Computed values

optPBE-vdW gives diindium selenide (In2Se) (P-3m1) a cell volume of 90.83 Å³ and a number of formula units Z of 1.
r²SCAN predicts that Ti6Sn2N (I4/mmm) has a cell volume (18 atoms) of 288.2 Å³.
r²SCAN predicts that KBa4Sb3O (I4/mcm) has a cell volume (Z = 4) of 1323 Å³.
r²SCAN+rVV10 gives Hg4Cd5Se4S5 (C222) a cell volume (72 atoms) of 1924 Å³.
r²SCAN predicts that Ti5Si4 (Pnma) has a cell volume (Z = 4) of 542.9 Å³ and a volume per atom of 15.08 Å³.
EAM (force field) gives CuPt-type PtAg a cell volume (hexagonal axes, Z = 3) of 91.87 Å³.
PET-OMAD-S (machine-learned potential) predicts that LaCu2InGe (P4/nmm) has a cell volume of 190.0 Å³ and a number of atoms in the cell of 10.
PET-OMAD-S (machine-learned potential) gives InGa3Al2Sb6 (P3m1) a cell volume (Z = 1) of 356.1 Å³ and a volume per atom of 29.68 Å³.